{"formula": "stannite Cu2ZnGeS4", "case": "missing Zn atom", "xc": "r2SCAN with HSE06 band edges", "remark": "further charges may be stable", "N_unpaired (q = -1)": 1, "N_unpaired (q = -2)": 0.00}
{"formula": "tetragonal WGe", "sg": "P4/nmm, no. 129", "xc": "GW (G0W0@PBEsol)", "electronic density of states near the Fermi level (within about 0.2 eV) [states/eV per atom]": 0.175, "Fermi-surface average of v_F [10⁵ m/s]": 4.645}
{"formula": "orthorhombic SrFeAl4", "sg": "Pmma, no. 51", "xc": "r²SCAN", "shortest Fe–Al bond length [Å]": 2.35, "shortest Sr–Fe bond length [Å]": 3.22}
{"formula": "TlCaRhF6", "sg": "Imma", "xc": "HSE06", "calculated smallest valence-to-conduction band separation at the same k-point [eV]": 3.55, "calculated SOC-corrected band gap [eV]": 3.49, "calculated smallest direct gap including spin–orbit coupling (SOC) [eV]": 3.52}